Simulation summary

We ran r2SCAN, harmonic on pyrite-type ZnSe2 (Pa-3) and found that its vibrational entropy at 298 K by r2SCAN is 117.0 J/(mol K), its highest phonon at Γ without the LO shift by r2SCAN is 274 cm⁻¹, its most imaginary phonon (negative, or 0 if there is none) by r2SCAN is 0 cm⁻¹, its lowest optical phonon at Γ (negative if imaginary) by r2SCAN is 58 cm⁻¹, its mean phonon frequency by r2SCAN is 134 cm⁻¹ and its zero-point energy by r2SCAN is 24.9 meV per atom.
We ran r2SCAN, harmonic on In6WO12 (R-3) and found that its vibrational entropy at 298 K by r2SCAN is 405 J/(mol K), its highest phonon at Γ without the LO shift by r2SCAN is 819 cm⁻¹, its most imaginary phonon (negative, or 0 if there is none) by r2SCAN is 0 cm⁻¹, its lowest optical phonon at Γ (negative if imaginary) by r2SCAN is 92 cm⁻¹, its mean phonon frequency by r2SCAN is 335 cm⁻¹ and its zero-point energy by r2SCAN is 62.3 meV per atom.
We ran r2SCAN, harmonic on Sr2HfO4 (P42/ncm) and found that its vibrational entropy at 298 K by r2SCAN is 179.9 J/(mol K), its highest phonon at Γ without the LO shift by r2SCAN is 822 cm⁻¹, its most imaginary phonon (negative, or 0 if there is none) by r2SCAN is 0 cm⁻¹, its lowest optical phonon at Γ (negative if imaginary) by r2SCAN is 44 cm⁻¹, its mean phonon frequency by r2SCAN is 276 cm⁻¹ and its zero-point energy by r2SCAN is 51.3 meV per atom.
We ran r2SCAN, harmonic on Tb11CdAuGe8Si3O42 (C2/m) and found that its vibrational entropy at 298 K by r2SCAN is 1175 J/(mol K), its highest phonon at Γ without the LO shift by r2SCAN is 771 cm⁻¹, its most imaginary phonon (negative, or 0 if there is none) by r2SCAN is 0 cm⁻¹, its lowest optical phonon at Γ (negative if imaginary) by r2SCAN is 20 cm⁻¹, its mean phonon frequency by r2SCAN is 388 cm⁻¹ and its zero-point energy by r2SCAN is 72.2 meV per atom.
We ran r2SCAN, harmonic on Y5Ge2O12 (C2/m) and found that its vibrational entropy at 298 K by r2SCAN is 359 J/(mol K), its highest phonon at Γ without the LO shift by r2SCAN is 681 cm⁻¹, its most imaginary phonon (negative, or 0 if there is none) by r2SCAN is 0 cm⁻¹, its lowest optical phonon at Γ (negative if imaginary) by r2SCAN is 113 cm⁻¹, its mean phonon frequency by r2SCAN is 340 cm⁻¹ and its zero-point energy by r2SCAN is 63.3 meV per atom.